CsO5TeV [P2_1/c, no. 14] by r²SCAN => volume of the unit cell (Z = 4) 658.9 Å³
CaF2-type Ga2Pt by r²SCAN => conventional cell volume (Z = 4) 209.0 Å³, volume per atom 17.42 Å³
cubic perovskite FeLaO3 by SevenNet-l3i5 (machine-learned potential) => cell volume (5 atoms) 61.89 Å³
LiVF6 [C2/m] by PET-OMAD-S (machine-learned potential) => conventional cell volume (16 atoms) 213.0 Å³
Ga [Cmce] by r2SCAN+rVV10 => unit cell volume 150.9 Å³, number of atoms in the cell 8
Ba2GeTe3 [P-3m1] by r²SCAN => volume of the conventional unit cell (Z = 1) 228.3 Å³
YScZr [I4mm] by SevenNet-l3i5 (machine-learned potential) => unit-cell volume (6 atoms) 158.4 Å³
CoMn [Pm-3m, no. 221] by r²SCAN => unit cell volume (2 atoms) 22.93 Å³
CaCoC2O6 [R-3] by PBE+U => unit-cell volume (hexagonal axes) 331.8 Å³, number of formula units Z 3
EuMg2Sb2 [P-3m1, no. 164] by BLYP => cell volume 156.1 Å³, number of atoms in the cell 5
Mg5CdLa8Ge2 [I4/mmm] by PET-OMAD-S (machine-learned potential) => unit cell volume 910.0 Å³, number of atoms in the cell 32
HfRhRuZr [F-43m, no. 216] by MACE-MPA-0 (machine-learned potential) => unit cell volume 280.7 Å³, number of atoms in the cell 16